Task: estimate the MACE-MPA-0 (machine-learned potential) result for RhWO<sub>5</sub> in Pmma.
Answer: volume 12.0 Å³/atom

Task: estimate the rSCAN result for ordered W<sub>0.25</sub>Mo<sub>0.75</sub> in P4/nmm.
Answer: volume 15.7 Å³/atom

Task: estimate the HSE06 hybrid DFT result for Sr<sub>2</sub>Ca<sub>2</sub>P<sub>2</sub>Se in I4/mmm (at 1 GPa).
Answer: volume 30.4 Å³/atom

Task: estimate the r2SCAN meta-GGA result for CrNiAs2 in P-3m1.
Answer: volume 15.3 Å³/atom

Q: What does r2SCAN meta-GGA give for Y<sub>2</sub>MgGa<sub>9</sub> in P4/mmm?
A: The volume is 18.7 Å³/atom.

Task: estimate the DFT (PBEsol) result for Cd3Sc3As3SeS2 in Cm (remark: doubtful: it relaxed to a cell whose proportions differ from the given one's by over 8%).
Answer: volume 26.7 Å³/atom

Task: estimate the r²SCAN+rVV10 result for Tl4NpO5 in I4/m.
Answer: volume 18.8 Å³/atom

Task: estimate the HSE06 hybrid DFT result for stannite copper zinc germanium sulfide.
Answer: volume 18.9 Å³/atom

Task: estimate the r2SCAN meta-GGA result for Cr2Pt9Ag in P4/mmm.
Answer: volume 15.1 Å³/atom

Task: estimate the r2SCAN meta-GGA result for Zr<sub>4</sub>NbAu<sub>3</sub> in P4/mmm.
Answer: volume 20.0 Å³/atom

Task: estimate the r2SCAN meta-GGA result for ordered Ga<sub>0.8</sub>Al<sub>0.2</sub>As<sub>0.8</sub>Sb<sub>0.2</sub> in R3m.
Answer: volume 24.0 Å³/atom

Task: estimate the r2SCAN meta-GGA result for Zn<sub>3</sub>Sb<sub>2</sub>As<sub>4</sub> in P2<sub>1</sub>/c.
Answer: volume 25.8 Å³/atom

Q: What does r²SCAN+U+rVV10 give for Ra<sub>2</sub>MnCl<sub>6</sub> in P2<sub>1</sub>/c?
A: The volume is 29.1 Å³/atom.

Q: What does r2SCAN meta-GGA give for ZrNi<sub>6</sub>Ga<sub>6</sub> in Immm?
A: The volume is 13.1 Å³/atom.

Task: estimate the r²SCAN+rVV10 result for RbCeBr<sub>5</sub> in C2/c.
Answer: volume 35.6 Å³/atom

Q: What does HISS+SOC give for Al2ZnGeO6 in R3?
A: The volume is 8.9 Å³/atom.